DFT results

Calculations on NbV2Mn6 in Fmmm (double counting: fixed, bands: r2scan, kelvin: 600) with r2SCAN+DMFT at 600 K with a fixed double counting yield a magnetic-ion contribution to the states at the poorer edge of the DMFT gap (0 if there is no gap or a wide band sets it) of 0.00 % and an electronic heat capacity coefficient by DMFT of 81 mJ/(mol K²).

Calculations on CoBe3 in I4/mmm with r2SCAN+DMFT at 600 K with a fixed double counting yield a magnetic-ion contribution to the states at the poorer edge of the DMFT gap (0 if there is no gap or a wide band sets it) of 0.00 % and an electronic heat capacity coefficient by DMFT of 4.76 mJ/(mol K²).